DFT results

L12 La3In (Pm-3m) / PBEsol / unit-cell volume (Z = 1) 125.2 Å³ / volume per atom 31.31 Å³